{"formula": "ZnC4H4Se2S2", "sg": "C2, No. 5", "xc": "r2SCAN meta-GGA", "static dielectric constant": 4.8}
{"formula": "Ba5Ir2O10", "sg": "C222_1, No. 20", "xc": "PBEsol+U", "static dielectric constant": 26.8}
{"formula": "delafossite CuCoO2", "sg": "R-3m", "xc": "r2SCAN+U", "static dielectric constant": 10.7}
{"formula": "Ca3SnSi2O9", "sg": "P2_1/c, No. 14", "xc": "r2SCAN meta-GGA", "static dielectric constant": 9.5, "lab value": "static permittivity 8.4 (cuspidine, ceramic, microwave frequency)"}
{"formula": "SrHf15O31", "sg": "P1, No. 1", "xc": "r2SCAN meta-GGA", "static dielectric constant": 18.4}
{"formula": "La3Si6N11", "sg": "P4bm, No. 100", "xc": "r2SCAN meta-GGA", "static dielectric constant": 14.1}
{"formula": "Na6Cu3Ti2GeO12", "sg": "P-1", "xc": "r2SCAN+U, with HSE06's ε∞", "static dielectric constant": 16.6}
{"formula": "Li2MgZnN2", "sg": "R3m, No. 160", "case": "[11-20], [1-100] shear strain component = +1.5%", "xc": "r2SCAN+D4", "static dielectric constant": 11.7}
{"formula": "YAg3Se3", "sg": "P-31m, No. 162", "xc": "HSE06 hybrid DFT", "static dielectric constant": 16.4}
{"formula": "SiGeO4", "sg": "I-4", "xc": "r2SCAN+D3(BJ)", "static dielectric constant": 4.4}
{"formula": "Sc2S2Te", "sg": "Immm, No. 71", "case": "under biaxial strain of +4.5% in the (100) plane, other dimensions fixed", "xc": "r2SCAN meta-GGA", "static dielectric constant": 23.1}
{"formula": "Al2TeSe4", "sg": "I4/m, No. 87", "case": "-3% axial strain in the [110] direction", "xc": "DFT (PBEsol)", "static dielectric constant": 17.3}